1. MgBa2SbO6 [R-3m]: HSE06 largest absolute integrated magnetization in any O atomic sphere 0.21 μ_B
2. Ba2BiFeS5 [Pnma]: LDA (remark: in its own antiferromagnetic order) total magnetic moment per atom 0.00 μ_B/atom
3. Au2Ti [I4/mmm]: r2SCAN EFG tensor eigenvalue Vzz for Ti 1.16 ×10²¹ V/m², electric field gradient asymmetry η at the titanium nucleus 0.00, Ti NQCC (absolute value) 6.94 MHz, highest nuclear quadrupole resonance frequency of titanium 1.49 MHz
4. Cu2KSbSe4 [I-42m]: HSE06 (remark: doubtful) calculated bandgap 1.15 eV
5. MgZnInBr5 [C2/c]: r²SCAN+rVV10 Zn NQCC (absolute value) 3.78 MHz, highest nuclear quadrupole resonance frequency of zinc 1.13 MHz, EFG tensor eigenvalue Vzz for In 5.20 ×10²¹ V/m², electric field gradient asymmetry η at the indium nucleus 0.01, In NQCC (absolute value) 97.0 MHz, highest nuclear quadrupole resonance frequency of indium 16.2 MHz
6. Mn4MoTa [F-43m], double counting: fixed, bands: pbesol, kelvin: 600: PBEsol+DMFT at 600 K with a fixed double counting magnetic-ion contribution to the states at the poorer edge of the DMFT gap (0 if there is no gap or a wide band sets it) 0.00 %
7. MoSnO4 [I41md]: r2SCAN total magnetic moment per atom 0.33 μ_B/atom
8. Hf2Cu4Se5S [Pm]: HSE06 onset of the high-absorption region (α ≥ 10/μm) 1.982 eV, reflectance R at λ = 589 nm 33.08 %, refractive index at 589 nm 3.631, extinction coefficient at 589 nm 0.508, refractive index at 193 nm 2.186, extinction coefficient at 193 nm 1.608
9. K2YNb6Cl18 [R-3]: HSE06 calculated bandgap 0.90 eV
10. Ra2CuO6H6 [P21/c]: r2SCAN unsigned on-site spin magnetic moment (Cu, w/ SOC) 0.67 μ_B, total spin magnetization with SOC 1.00 μB per formula unit
11. tellurium dioxide (101)–silver(111) interface: r²SCAN+rVV10 with HSE06 band edges electron Schottky barrier 1.38 eV
12. Hg3SnSe2Te2 [P4/mmm]: r2SCAN electronic density of states near the Fermi level (within about 0.2 eV) 0.359 states/eV per atom